[DFT-r2SCAN] aeschynite-type calcium metatantalate: temperature derivative of thermal pressure in the a direction at 300 K = 2.5 MPa/K, temperature derivative of thermal pressure in the b direction at 300 K = 4.1 MPa/K, temperature derivative of thermal pressure in the c direction at 300 K = 3.3 MPa/K
[DFT-r2SCAN] B4 Ta3 (space group Immm, no. 71): temperature derivative of thermal pressure in the a direction at 300 K = 4.2 MPa/K, temperature derivative of thermal pressure in the b direction at 300 K = 5.1 MPa/K, temperature derivative of thermal pressure in the c direction at 300 K = 4.9 MPa/K
[DFT-r2SCAN] La2Zn6Ge3 (space group P-62m): temperature derivative of thermal pressure in the a direction at 300 K = 3.9 MPa/K, temperature derivative of thermal pressure in the b direction at 300 K = 3.9 MPa/K, temperature derivative of thermal pressure in the c direction at 300 K = 4.2 MPa/K
[DFT-r2SCAN] Al1 Cu2 Ga1 S4 (space group I4̄, no. 82): temperature derivative of thermal pressure in the a direction at 300 K = 2.3 MPa/K, temperature derivative of thermal pressure in the b direction at 300 K = 2.3 MPa/K, temperature derivative of thermal pressure in the c direction at 300 K = 2.1 MPa/K
[DFT-r2SCAN] epsilon-Fe2N-type ditungsten carbide: temperature derivative of thermal pressure in the a direction at 300 K = 5.7 MPa/K, temperature derivative of thermal pressure in the b direction at 300 K = 5.7 MPa/K, temperature derivative of thermal pressure in the c direction at 300 K = 5.8 MPa/K
[DFT-r2SCAN] Ge2 La1 Ru2 (space group I4/mmm, no. 139): temperature derivative of thermal pressure in the a direction at 300 K = 2.9 MPa/K, temperature derivative of thermal pressure in the b direction at 300 K = 2.9 MPa/K, temperature derivative of thermal pressure in the c direction at 300 K = 3.0 MPa/K
[DFT-r2SCAN] Al1 Ga1 N2 (space group Pmc2₁, no. 26): temperature derivative of thermal pressure in the a direction at 300 K = 2.1 MPa/K, temperature derivative of thermal pressure in the b direction at 300 K = 2.1 MPa/K, temperature derivative of thermal pressure in the c direction at 300 K = 1.9 MPa/K
[DFT-r2SCAN] Sr7Zr(BO3)6 (space group R-3): temperature derivative of thermal pressure in the a direction at 300 K = 1.5 MPa/K, temperature derivative of thermal pressure in the b direction at 300 K = 1.5 MPa/K, temperature derivative of thermal pressure in the c direction at 300 K = 0.08 MPa/K